Y2Cu4AlGe3 (space group P-4m2, tetragonal) by r2SCAN -> Y 4d PDOS at EF (states/eV/Y atom) 0.48, Cu 3d PDOS at EF (states/eV/Cu atom) 0.11, Al 3p PDOS at EF (states/eV/Al atom) 0.25, Ge 4s PDOS at EF (states/eV/Ge atom) 0.022, Ge 4p PDOS at EF (states/eV/Ge atom) 0.33
Rb3LiSc2Cl9 (space group P-3m1, trigonal) by r²SCAN+rVV10 -> Sc 3d PDOS at EF (states/eV/Sc atom) 1.96, Cl 3p PDOS at EF (states/eV/Cl atom) 0.033
CrRh12Zn3 (space group P4/mmm) by r2SCAN -> Cr 3d PDOS at EF (states/eV/Cr atom) 0.91, Rh 4d PDOS at EF (states/eV/Rh atom) 1.11, Zn 3d PDOS at EF (states/eV/Zn atom) 0.026
Sc2Ni3Ge4 (space group Cmce, orthorhombic) by r2SCAN -> Sc 3d PDOS at EF (states/eV/Sc atom) 0.73, Ni 3d PDOS at EF (states/eV/Ni atom) 0.59, Ge 4s PDOS at EF (states/eV/Ge atom) 0.038, Ge 4p PDOS at EF (states/eV/Ge atom) 0.26
MgFeCoP2 (space group I-4m2, tetragonal) by r2SCAN -> Fe 3d PDOS at EF (states/eV/Fe atom) 0.60, Co 3d PDOS at EF (states/eV/Co atom) 0.35, P 3p PDOS at EF (states/eV/P atom) 0.14
NbPd14Au (space group P4/mmm, tetragonal) by r2SCAN -> Nb 4d PDOS at EF (states/eV/Nb atom) 0.29, Pd 4d PDOS at EF (states/eV/Pd atom) 0.87, Au 5d PDOS at EF (states/eV/Au atom) 0.13
Ca3PtBi2 (space group Pnma, orthorhombic) by r²SCAN+rVV10 -> Ca 3d PDOS at EF (states/eV/Ca atom) 0.019, Pt 5d PDOS at EF (states/eV/Pt atom) 0.036, Bi 6s PDOS at EF (states/eV/Bi atom) 0.00, Bi 6p PDOS at EF (states/eV/Bi atom) 0.042
Ba2Pd4GaSb3 (space group P-4m2) by r2SCAN -> Ba 5d PDOS at EF (states/eV/Ba atom) 0.54, Pd 4d PDOS at EF (states/eV/Pd atom) 0.34, Ga 4s PDOS at EF (states/eV/Ga atom) 0.15, Ga 4p PDOS at EF (states/eV/Ga atom) 0.71, Sb 5s PDOS at EF (states/eV/Sb atom) 0.046, Sb 5p PDOS at EF (states/eV/Sb atom) 0.60